Q: What does r2SCAN+rVV10 give for SrTe3 (space group P-42_1m)?
A: The electron effective mass for density of states calculations is 0.63 m0, the conduction band effective density of states N_c at 300 K is 1.3e+19 per cm³, the E_CB2 − E_CB1 is 0.34 eV, the effective mass of holes is 0.68 m0, the valence band DOS mass is 0.75 m0 and the valence-band effective DOS at 300 K is 1.6e+19 per cm³.

Task: estimate the r2SCAN result for K4NpPu3O12 (space group C2/m).
Answer: electron effective mass for density of states calculations 3.0 m0, conduction band effective density of states N_c at 300 K 1.3e+20 per cm³, spacing of the two lowest conduction bands in the spin channel of the CBM 0.07 eV, energy offset to the CBM of the other spin channel 0.85 eV, effective mass of holes 5.3 m0 and valence band DOS mass 4.6 m0

Q: What does r2SCAN+rVV10 give for C10H12Br2CuN4O2 (space group P-1)?
A: The electron effective mass for density of states calculations is 16 m0, the conduction band effective density of states N_c at 300 K is 1.6e+21 per cm³, the spacing of the two lowest conduction bands in the spin channel of the CBM is 1.05 eV, the effective mass of holes is 3.8 m0, the valence band DOS mass is 4.1 m0 and the valence-band effective DOS at 300 K is 2.1e+20 per cm³.

Q: What does r2SCAN+rVV10 give for C10H8F2O2 (space group P-1)?
A: The electron effective mass for density of states calculations is 10 m0, the conduction band effective density of states N_c at 300 K is 8.4e+20 per cm³, the E_CB2 − E_CB1 is 0.31 eV, the effective mass of holes is 13 m0, the valence band DOS mass is 11 m0 and the valence-band effective DOS at 300 K is 9.1e+20 per cm³.

Q: What does r2SCAN+rVV10 give for C6H7NO3S (space group Pca21)?
A: The electron effective mass for density of states calculations is 4.5 m0, the conduction band effective density of states N_c at 300 K is 2.4e+20 per cm³, the E_CB2 − E_CB1 is 0.00 eV, the effective mass of holes is 18 m0, the valence band DOS mass is 19 m0 and the valence-band effective DOS at 300 K is 2.1e+21 per cm³.

Task: estimate the r2SCAN+rVV10 result for RbK3Pa2Se6 (space group C2/m).
Answer: electron effective mass for density of states calculations 9.3 m0, conduction band effective density of states N_c at 300 K 7.1e+20 per cm³, spacing of the two lowest conduction bands in the spin channel of the CBM 0.06 eV, valence band DOS mass 20 m0, valence-band effective DOS at 300 K 2.3e+21 per cm³ and energy offset ΔE to the next same-spin valence band 0.06 eV

Q: What does r2SCAN give for Sr3PbF8 (space group I4/mmm)?
A: The electron effective mass for density of states calculations is 1.2 m0, the conduction band effective density of states N_c at 300 K is 3.4e+19 per cm³, the E_CB2 − E_CB1 is 0.63 eV, the effective mass of holes is 3.3 m0, the valence band DOS mass is 6.0 m0 and the valence-band effective DOS at 300 K is 3.7e+20 per cm³.

Task: estimate the r2SCAN result for Li8CeS6 (space group R-3).
Answer: electron effective mass for density of states calculations 42 m0, conduction band effective density of states N_c at 300 K 6.9e+21 per cm³, E_CB2 − E_CB1 0.13 eV, effective mass of holes 3.2 m0, valence band DOS mass 8.0 m0 and valence-band effective DOS at 300 K 5.7e+20 per cm³

Task: estimate the r2SCAN+rVV10 result for C9H9NO4 (space group P-1).
Answer: electron effective mass for density of states calculations 20 m0, conduction band effective density of states N_c at 300 K 2.2e+21 per cm³, E_CB2 − E_CB1 0.01 eV, effective mass of holes 3.8 m0, valence band DOS mass 6.2 m0 and valence-band effective DOS at 300 K 3.9e+20 per cm³

Task: estimate the r2SCAN+rVV10 result for HgCdCl2 (space group R-3m).
Answer: electron effective mass for density of states calculations 0.35 m0, conduction band effective density of states N_c at 300 K 5.2e+18 per cm³, E_CB2 − E_CB1 2.55 eV, effective mass of holes 0.93 m0, valence band DOS mass 3.4 m0 and valence-band effective DOS at 300 K 1.6e+20 per cm³

Task: estimate the r2SCAN+U result for Pb2VO(SeO3)3 (space group P2_1/c).
Answer: electron effective mass for density of states calculations 6.7 m0, conduction band effective density of states N_c at 300 K 4.3e+20 per cm³, spacing of the two lowest conduction bands in the spin channel of the CBM 0.00 eV, energy offset to the CBM of the other spin channel 0.67 eV, effective mass of holes 7.0 m0 and valence band DOS mass 3.8 m0

Task: estimate the r2SCAN result for sodium indium tungstate (NaInW2O8) (space group P2/c).
Answer: electron effective mass for density of states calculations 10 m0, conduction band effective density of states N_c at 300 K 8.3e+20 per cm³, E_CB2 − E_CB1 0.03 eV, effective mass of holes 4.5 m0, valence band DOS mass 7.6 m0 and valence-band effective DOS at 300 K 5.3e+20 per cm³

Q: What does r2SCAN+rVV10 give for BaIn2Te4 (space group P4/nbm)?
A: The electron effective mass for density of states calculations is 0.44 m0, the conduction band effective density of states N_c at 300 K is 7.3e+18 per cm³, the E_CB2 − E_CB1 is 0.55 eV, the effective mass of holes is 0.81 m0, the valence band DOS mass is 1.7 m0 and the valence-band effective DOS at 300 K is 5.5e+19 per cm³.

Q: What does r2SCAN+rVV10 give for KLaSiS4 (space group P21)?
A: The electron effective mass for density of states calculations is 2.2 m0, the conduction band effective density of states N_c at 300 K is 8.1e+19 per cm³, the E_CB2 − E_CB1 is 0.38 eV, the effective mass of holes is 0.90 m0, the valence band DOS mass is 3.1 m0 and the valence-band effective DOS at 300 K is 1.4e+20 per cm³.

Q: What does r2SCAN give for K2NiF4-type rubidium tetrafluorozincate?
A: The electron effective mass for density of states calculations is 0.49 m0, the conduction band effective density of states N_c at 300 K is 8.6e+18 per cm³, the E_CB2 − E_CB1 is 2.78 eV, the effective mass of holes is 1.7 m0, the valence band DOS mass is 3.6 m0 and the valence-band effective DOS at 300 K is 1.7e+20 per cm³.

Q: What does r2SCAN+rVV10 give for SnNbI6 (space group C2/m)?
A: The electron effective mass for density of states calculations is 3.0 m0, the conduction band effective density of states N_c at 300 K is 1.3e+20 per cm³, the spacing of the two lowest conduction bands in the spin channel of the CBM is 0.05 eV, the effective mass of holes is 10 m0, the valence band DOS mass is 10 m0 and the valence-band effective DOS at 300 K is 8.3e+20 per cm³.

Q: What does r2SCAN give for CsRbTcF6 (space group P-31c)?
A: The electron effective mass for density of states calculations is 21 m0, the conduction band effective density of states N_c at 300 K is 2.4e+21 per cm³, the spacing of the two lowest conduction bands in the spin channel of the CBM is 0.00 eV, the energy offset to the CBM of the other spin channel is 1.38 eV, the valence band DOS mass is 21 m0 and the valence-band effective DOS at 300 K is 2.3e+21 per cm³.

Task: estimate the r2SCAN+rVV10 result for K2TlRhCl8 (space group P2/m).
Answer: electron effective mass for density of states calculations 2.2 m0, conduction band effective density of states N_c at 300 K 8.2e+19 per cm³, E_CB2 − E_CB1 0.40 eV, effective mass of holes 4.9 m0, valence band DOS mass 9.3 m0 and valence-band effective DOS at 300 K 7.2e+20 per cm³

Task: estimate the r2SCAN+rVV10 result for Ga2SiTe (space group I-42d).
Answer: electron effective mass for density of states calculations 0.90 m0, conduction band effective density of states N_c at 300 K 2.1e+19 per cm³, E_CB2 − E_CB1 0.00 eV, effective mass of holes 0.32 m0, valence band DOS mass 0.83 m0 and valence-band effective DOS at 300 K 1.9e+19 per cm³

Q: What does r2SCAN give for HgZnO2 (space group R-3m)?
A: The electron effective mass for density of states calculations is 0.38 m0, the conduction band effective density of states N_c at 300 K is 6e+18 per cm³, the E_CB2 − E_CB1 is 4.35 eV, the effective mass of holes is 1.3 m0, the valence band DOS mass is 6.0 m0 and the valence-band effective DOS at 300 K is 3.7e+20 per cm³.

Q: What does r2SCAN+U+rVV10 give for Cs4CaMn3Cl12 (space group Im-3m)?
A: The electron effective mass for density of states calculations is 3.8 m0, the conduction band effective density of states N_c at 300 K is 1.9e+20 per cm³, the spacing of the two lowest conduction bands in the spin channel of the CBM is 0.00 eV, the effective mass of holes is 2.6 m0, the valence band DOS mass is 5.4 m0 and the valence-band effective DOS at 300 K is 3.2e+20 per cm³.

Q: What does r2SCAN give for BaGe(BO3)2 (space group R-3)?
A: The electron effective mass for density of states calculations is 1.6 m0, the conduction band effective density of states N_c at 300 K is 5.1e+19 per cm³, the E_CB2 − E_CB1 is 1.19 eV, the effective mass of holes is 3.7 m0, the valence band DOS mass is 12 m0 and the valence-band effective DOS at 300 K is 1.1e+21 per cm³.

Task: estimate the r2SCAN+rVV10 result for BaScSe3 (space group C2/m).
Answer: electron effective mass for density of states calculations 1.5 m0, conduction band effective density of states N_c at 300 K 4.6e+19 per cm³, E_CB2 − E_CB1 0.05 eV, effective mass of holes 1.1 m0, valence band DOS mass 2.4 m0 and valence-band effective DOS at 300 K 9.2e+19 per cm³

Q: What does r2SCAN give for Na2TeF6 (space group P-31m)?
A: The electron effective mass for density of states calculations is 1.3 m0, the conduction band effective density of states N_c at 300 K is 3.5e+19 per cm³, the E_CB2 − E_CB1 is 0.80 eV, the effective mass of holes is 3.7 m0, the valence band DOS mass is 6.1 m0 and the valence-band effective DOS at 300 K is 3.8e+20 per cm³.

Q: What does r2SCAN give for strontium metaniobate (SrNb2O6) (space group P6_3/mcm)?
A: The electron effective mass for density of states calculations is 5.9 m0, the conduction band effective density of states N_c at 300 K is 3.6e+20 per cm³, the E_CB2 − E_CB1 is 0.00 eV, the effective mass of holes is 3.1 m0, the valence band DOS mass is 5.5 m0 and the valence-band effective DOS at 300 K is 3.2e+20 per cm³.

Q: What does r2SCAN+rVV10 give for Li2In2Te3S (space group C2)?
A: The electron effective mass for density of states calculations is 0.27 m0, the conduction band effective density of states N_c at 300 K is 3.4e+18 per cm³, the E_CB2 − E_CB1 is 0.75 eV, the effective mass of holes is 0.56 m0, the valence band DOS mass is 1.1 m0 and the valence-band effective DOS at 300 K is 2.9e+19 per cm³.

Task: estimate the r2SCAN+U result for CeNi2F8 (space group C2/m).
Answer: electron effective mass for density of states calculations 41 m0, conduction band effective density of states N_c at 300 K 6.7e+21 per cm³, spacing of the two lowest conduction bands in the spin channel of the CBM 0.00 eV, effective mass of holes 3.8 m0, valence band DOS mass 5.3 m0 and valence-band effective DOS at 300 K 3.1e+20 per cm³

Q: What does r2SCAN+rVV10 give for Ba2HOBr (space group P3m1)?
A: The electron effective mass for density of states calculations is 5.6 m0, the conduction band effective density of states N_c at 300 K is 3.3e+20 per cm³, the E_CB2 − E_CB1 is 1.10 eV, the effective mass of holes is 6.9 m0, the valence band DOS mass is 16 m0 and the valence-band effective DOS at 300 K is 1.6e+21 per cm³.

Task: estimate the r2SCAN+U result for SrCaMn2O6 (space group Pmc21).
Answer: electron effective mass for density of states calculations 3.2 m0, conduction band effective density of states N_c at 300 K 1.5e+20 per cm³, spacing of the two lowest conduction bands in the spin channel of the CBM 0.00 eV, effective mass of holes 2.9 m0, valence band DOS mass 5.6 m0 and valence-band effective DOS at 300 K 3.4e+20 per cm³

Q: What does r2SCAN+rVV10 give for C8H12IN3 (space group P-1)?
A: The electron effective mass for density of states calculations is 5.8 m0, the conduction band effective density of states N_c at 300 K is 3.5e+20 per cm³, the E_CB2 − E_CB1 is 0.12 eV, the effective mass of holes is 11 m0, the valence band DOS mass is 8.9 m0 and the valence-band effective DOS at 300 K is 6.7e+20 per cm³.

Q: What does r2SCAN give for K2SnO3 (space group Pnma)?
A: The electron effective mass for density of states calculations is 0.45 m0, the conduction band effective density of states N_c at 300 K is 7.5e+18 per cm³, the E_CB2 − E_CB1 is 1.00 eV, the effective mass of holes is 6.3 m0, the valence band DOS mass is 7.5 m0 and the valence-band effective DOS at 300 K is 5.2e+20 per cm³.

Q: What does r2SCAN+U+rVV10 give for Cs2MnICl6 (space group I4/mmm)?
A: The electron effective mass for density of states calculations is 1.5 m0, the conduction band effective density of states N_c at 300 K is 4.4e+19 per cm³, the spacing of the two lowest conduction bands in the spin channel of the CBM is 0.90 eV, the effective mass of holes is 1.2 m0, the valence band DOS mass is 4.9 m0 and the valence-band effective DOS at 300 K is 2.7e+20 per cm³.